Computed values

| Formula | Symmetry | Case | Method | Remark | Result |
|---|---|---|---|---|---|
| CaAu5 | F-43m | - | DFT-r2SCAN | - | Au–Au nearest-neighbor distance 2.75 Å; d_NN(Ca–Au) 3.23 Å |
| VIr4Pd3 | #139 | - | DFT-r2SCAN | - | cell volume per atom 14.2 Å^3/atom |
| Cr2Te4O11 | #14 | (100)-oriented surface, top layer O, then Te, O and O | r²SCAN+U | - | surface relaxation Δz of the outer O atoms (relative to the slab center, outward positive) 0.07 Å |
| C2Cl16Si6 | #2 | P = 1.5 GPa | r²SCAN+D3(BJ)-ATM | doubtful | orientationally averaged effective hole mass (harmonic average) 2.973 m₀ |
| rhombohedral alite (Ca3SiO5) | - | p-type conduction | HSE06 + SOC | - | 900 K Seebeck coefficient when doped to 1e+18 carriers per cubic centimeter 790 uV/K; 900 K Seebeck coefficient when doped to 1e+19 carriers per cubic centimeter 592 uV/K; 900 K Seebeck coefficient when doped to 1e+20 carriers per cubic centimeter 394 uV/K; 900 K Seebeck coefficient when doped to 1e+21 carriers per cubic centimeter 198 uV/K |
| Mg3AgGa12 | #123 | - | DFT-r2SCAN | - | optical dielectric constant (real part, 633 nm) -44; ε_2 at 633 nm 18 |
| Ba2AgIn3 | #8 | - | DFT-r2SCAN | - | Ba 5p orbital occupancy per atom 6.0; occupied Ba 5p band centre relative to E_F -14.01 eV; Ag 4d orbital occupancy per atom 9.8; occupied Ag 4d band centre relative to E_F -4.65 eV; In 5s orbital occupancy per atom 1.4; occupied In 5s band centre relative to E_F -5.36 eV |
| FeGe2 | #225 | (110)-oriented surface, top layer FeGe2, then FeGe2 | DFT-r2SCAN | - | surface energy per unit area 0.80 J/m2 |
| AlP–Al0.125Ga0.875P heterointerface on a (001) Al0.75Ga0.25P substrate | - | - | HSE06 + SOC | - | CBO (Al0.125Ga0.875P relative to AlP) 0.507 eV; VBO (AlP relative to Al0.125Ga0.875P) -0.544 eV; computed bandgap of AlP 2.239 eV; computed bandgap of Al0.125Ga0.875P 2.202 eV |
| tetragonal CdAs2(100)/hexagonal BN(0001) stack | - | - | r²SCAN+rVV10 with HSE06 band edges | - | VBO (CdAs2 relative to BN) 2.65 eV; CBO (CdAs2 relative to BN) -1.96 eV |
| CaO2 | Pna21 | - | DFT-PBEsol | - | static dielectric constant 9.6 |
| AgCuAl | #164 | cell parameters taken from PtCuAl | r²SCAN-L | - | density of states within about 0.2 eV of the Fermi energy 0.216 states/eV per atom |
| Zn2TiO4 | #74 | p-type conduction | HSE06 + SOC | - | 300 K Seebeck coefficient when doped to 1e+18 carriers per cubic centimeter 558 uV/K; 300 K Seebeck coefficient when doped to 1e+19 carriers per cubic centimeter 361 uV/K; 300 K Seebeck coefficient when doped to 1e+20 carriers per cubic centimeter 175 uV/K; 300 K Seebeck coefficient when doped to 1e+21 carriers per cubic centimeter 57 uV/K |
| Sc4Zn3Al | #166 | - | DFT-r2SCAN | - | bare Drude plasma energy 3.54 eV; energy of the lowest plasmon mode 13.97 eV; percentage of solar radiation absorbed by an opaque slab 47 %; visible transmittance T_vis at a film thickness of 10 nm 25 %; bandwidth of hyperbolic dispersion 0.00 eV; average interband contribution to Im(ε) in the 800–2500 nm range 13 |
| CuAgZn6 | P-6m2 | - | DFT-r2SCAN | - | orbital-resolved DOS at E_F for Cu 3d (eV⁻¹ per Cu atom) 0.063; orbital-resolved DOS at E_F for Ag 4d (eV⁻¹ per Ag atom) 0.031; orbital-resolved DOS at E_F for Zn 3d (eV⁻¹ per Zn atom) 0.005 |
| La8Ag2In | #12 | - | DFT-r2SCAN | - | D(E_F) 1.10 per eV per atom |
| TiOBr | #59 | at 600 kelvin | r²SCAN+U+rVV10 | - | median speed of heat-carrying phonons along the lowest-κ direction 1.6 km s⁻¹; median τ of heat-carrying phonons along the direction of lowest κ 27 ps |
| antifluorite K2Te(111)/cubic Si(111) stack | - | - | r²SCAN+rVV10 with HSE06 band edges | - | VBO (K2Te relative to Si) -0.798 eV; CBO (K2Te relative to Si) 0.867 eV |
| HfTa2TiO8 | #10 | - | DFT (LDA) | - | total magnetic moment per atom 0.10 μB/atom |
| Na3Fe(PO4)2 | #15 | - | r²SCAN+U | - | P rms displacement from equilibrium along a, ⟨u_a²⟩^(1/2), at 298 K 0.074 Å; b-axis RMS displacement of P at 298 K 0.070 Å; root-mean-square displacement of phosphorus along the c axis at 298 K 0.078 Å; O rms displacement from equilibrium along a, ⟨u_a²⟩^(1/2), at 298 K 0.110 Å; b-axis RMS displacement of O at 298 K 0.097 Å; root-mean-square displacement of oxygen along the c axis at 298 K 0.104 Å |
| HfAu5Al | P4/mmm | - | DFT-r2SCAN | - | ρ(300 K) 28.7 uOhm cm |
| MgCl6 | #2 | - | r²SCAN+rVV10 | - | bulk modulus B 18 GPa |
| RbHg2F8 | C2/m | - | DFT-HSE06 | - | computed E_g (one spin channel) 3.27 eV |
| tetragonal HfH2(112)/cubic In2O3(100) | - | - | r²SCAN+rVV10 with HSE06 band edges | this method failed a lab check: a barrier's change between two metals on one substrate | n-type Schottky barrier height -0.73 eV; p-type Schottky barrier height 3.33 eV |
| rock-salt ThSe | - | - | PBEsol + SOC | - | plasma energy ħω_p 5.5 eV; r.m.s. band velocity at the Fermi level 0.64 ×10⁶ m/s; density of states at the Fermi level for both spins 0.71 per eV per atom; electron–phonon mass-enhancement parameter λ 0.34; transport EPC parameter 0.37; phonon energy ħω where cumulative λ_tr(ω) reaches λ_tr/2 7.1 meV |
| Rb4LiF6 | #9 | - | DFT-r2SCAN | - | net magnetization 0.049 T |
| Na8SnP4 | Fd-3m | - | DFT-r2SCAN | - | formation energy from the elements -0.50 eV atom⁻¹ |
| Na2Ni(PO4)F | #14 | - | r²SCAN+U | - | mean Na Bader volume 8.2 Å^3; mean Ni Bader volume 9.1 Å^3; mean P Bader volume 2.8 Å^3; mean O Bader volume 15.6 Å^3; mean F Bader volume 11.8 Å^3 |
| Ca2MgIr3Ge4 | #115 | - | DFT-r2SCAN | - | bandwidth of hyperbolic dispersion 0.00 eV; average interband contribution to Im(ε) in the 800–2500 nm range 43 |
| GeSi3 | P-4m2 | (100) surface, ending in half a plane of Si over GeSi, from the bulk band edges | DFT-r2SCAN | - | surface EA 4.69 eV |
| Sr4CaO5 | I4/m | Sr vacancy | r²SCAN with HSE06 band edges | - | full width at half maximum of the emission band at 300 K for electron capture at charge -1 0.56 eV |
| Pd6Sn2Te | #189 | - | DFT-r2SCAN | - | bulk modulus B 135 GPa |